DFT results

| crystal | symmetry | theory | incompressibility [GPa] | experiment |
|---|---|---|---|---|
| Ba3Be3As2PH3 | R3 | HSE06 | 59 | - |
| monoclinic Ag2P7 | C2/m, #12 | r2SCAN | 60 | - |
| BaAgSF | P4/nmm | r2SCAN | 58 | - |
| tetragonal BaMg2Sb2 | I4/mmm, #139 | PET-OMAD-S (machine-learned potential) | 35 | - |
| orthorhombic KTb2CuTe4 | Cmcm, #63 | r2SCAN | 38 | - |
| rhombohedral Na3In3SnS8 | R-3m, #166 | r2SCAN | 46 | - |
| Ti2FeIrSb2 | I-42d | r2SCAN | 135 | - |
| tetragonal La2Pd4GeSi3 | P-4m2, #115 | r2SCAN | 125 | - |
| orthorhombic Be3SiO4 | C222, #21 | r2SCAN | 165 | - |
| Bi2CuMnSe5 | Cmc21 | r2SCAN+rVV10 | 27 | - |
| trigonal K2SnAs2S6 | P-3, #147 | r2SCAN+rVV10 | 35 | - |
| hexagonal Ta2SnB | P6_3/mmc, #194 | r2SCAN | 174 | - |
| ZnO | - | r2SCAN+rVV10 | 154 | bulk modulus = 141.1 GPa (zincite, adiabatic) |
| rhombohedral Li3Ti7Ir7Cu3Ga3Sb4 | R3, #146 | r2SCAN | 155 | - |
| ScPd9Bi2 | P4/mmm | r2SCAN | 147 | - |
| rhombohedral ZrNb4 | R-3m, #166 | HSE12 | 155 | - |